[GGA-PBEsol] VMnPt4Al2 (P4mm): net magnetic moment = 0.00 μB/formula unit
[r²SCAN] orthorhombic strontium chromium oxide (Sr₃Cr₂O₅) (Immm): magnetic moment = 0.00 μB per formula unit
[r²SCAN] rhombohedral sodium gadolinium sulfide (NaGdS₂) (R3̄m) (remark: other calculations of this phase find no net moment): total magnetic moment = 7.00 μB/formula unit
[r2SCAN+rVV10] orthorhombic Li-Ba-Bi compound Li₄Ba₃Bi₄ (Immm): total magnetization per formula unit = 0.00 μB
[r²SCAN] β-Ga₂O₃: magnetic moment = 0.00 μB per formula unit
[GGA-PBE] tetragonal SrCaHfRuO₆ (I4̄) (remark: another spin order may be lower): net magnetic moment = 2.00 μB per formula unit
[r²SCAN] orthorhombic sodium strontium iridium boride (NaSr₂Ir₆B₆) (Fddd): total spin moment per formula unit = 0.00 μB
[r2SCAN+rVV10] tetragonal Rb₂MnCl₄F₂ (I4/mmm): net magnetic moment = 0.00 μB/formula unit
[r2SCANh] tetragonal cesium scandium telluride (CsScTe₂) (I4̄2d): magnetic moment = 0.00 μB per formula unit
[GGA-PBE] tetragonal strontium iridium hydride (Sr₂IrH₅) (P4/nmm): total magnetization per formula unit = 0.00 μB
[HSE] cubic Si₃N₄: total spin moment per formula unit = 0.00 μB
[HSE] tetragonal strontium lutetium ruthenium oxide (Sr₂LuRuO₆) (P4/mmm) (remark: not the ground state): net moment = 2.74 μB/formula unit
[GGA-PBE] monoclinic MgMnSi₂N₄ (Pc): net moment = 0.00 μB/formula unit
[PBEsol+SOC] Mn2FeZn (P4/mmm): net magnetic moment = 5.95 μB/formula unit
[r2SCAN+rVV10] rhombohedral SbBr₃ (R3̄c): net magnetic moment = 0.00 μB/formula unit
[r²SCAN] trigonal Fe-Mn-Co-Pt compound FeMnCo₂Pt₈ (P3̄1m) (remark: another spin order may be lower): magnetic moment = 13.87 μB per formula unit
[r²SCAN] L12 Cu3Al (Pm-3m): total spin moment per formula unit = 0.00 μB
[r2SCAN+rVV10] LiLaS2 (R-3m): net moment = 0.00 μB/formula unit
[r2SCAN+rVV10] Co2NbMoS6 (P3m1) (remark: the magnetic order is undecided): magnetic moment per formula unit = 1.0 μB
[PBEsol+SOC] tetragonal Ti-Co-Al compound TiCo₃Al₂ (P4/mmm): magnetic moment = 0.40 μB/formula unit
[r²SCAN] HgZr2N2Se2 (P-3m1): magnetic moment per formula unit = 0.00 μB
[GGA-PBEsol] tetragonal Cr-Al compound CrAl₂ (I4₁/amd) (remark: another spin order may be lower): total spin moment per formula unit = 2.08 μB
[r²SCAN] monoclinic lithium indium vanadium oxide (Li₃InV₂O₈) (C2/m): net magnetic moment = 0.00 μB/formula unit
[r2SCAN+rVV10] Ti3PtP2 (Pnma): total magnetic moment = 0.00 μB/formula unit